Computed values

C14H10BrN3O3S (space group P-1) by r²SCAN+rVV10 => DOS effective mass m_d* of the conduction band 5.6 m_0, effective density of states in the conduction band at room temperature 3.4e+20 per cm³, CB1–CB2 separation 0.13 eV, effective mass of holes 12 m_0, valence band DOS mass 9.4 m_0, valence-band effective DOS at room temperature 7.2e+20 per cm³
Sr4Ca3Pt2 (space group C2/m) by r²SCAN => single-crystal elastic constant C46 -0.6 GPa
cristobalite-like boron phosphate by HSEsol => static ε_r 5
AgAu3Hg4S4 (space group P-1) by HSE06 => calculated band gap E_g 1.2 eV
MgAu4As2 (space group P42/mnm) by r²SCAN-L => D(E) averaged from about 0.4 eV below to about 0.4 eV above E_F 0.208 states/eV per atom
PtS (space group P42/mmc), O on S's site, in the growth that favours it most by r²SCAN with HSE06 band edges => defect formation energy at the valence band maximum (q = 0) 0.77 eV
C8H4N2S2 (space group P21/c), at 6 GPa by rVV10 => frequency of the lowest Γ-point optical mode (negative values denote imaginary frequencies) 53.90 cm-1
Fr2NaAlSb2 (space group Ibam), 121Sb Mössbauer spectrum by r²SCAN+rVV10 => isomeric shift of Sb referred to InSb 0.87 mm/s, antimony nuclear quadrupole coupling e²Qq 5.96 mm/s, Sb-site V_zz -13.6 ×10²¹ V/m², electric field gradient asymmetry η at the antimony nucleus 0.35
bismuth nickel manganese oxide (Bi2NiMnO6) (space group C2/c) by r²SCAN+U => incompressibility 137 GPa
Sr2Hf3O8 (space group C2/m), V_Sr defect by r²SCAN with HSE06 band edges => unpaired electron count at charge +3 1, unpaired electron count at charge +2 0.00, unpaired electron count at charge -1 1, unpaired electron count at charge -2 0.00
Pb4MgS5 (space group R-3m) by PBEsol => volume per atom 24 Å^3/atom
MgCd2STe2 (11-20) (space group P3m1), 6.6 Å film by HSE06 => VBM depth below vacuum 6.1 eV
Cmcm V2B3(010) on Pna21 ZnCl2(010) by r²SCAN+rVV10 => shortest nearest-neighbor distance across the interface 2.28 angstrom
Ga4Si3P4N12 (111) (space group P-43n) by r²SCAN (remark: may be polar) => surface energy per unit area 2.3 J m⁻²
ZrTeSe4 (space group C2/m) by evGW0@r²SCAN => calculated band gap E_g 1.0 eV
LiSmO2 (space group P21/c) by r²SCAN => single-crystal elastic constant C44 49.4 GPa, single-crystal elastic constant C55 74.7 GPa, single-crystal elastic constant C66 85.1 GPa, single-crystal elastic constant C15 29.3 GPa, single-crystal elastic constant C25 -9.7 GPa, single-crystal elastic constant C35 -27.2 GPa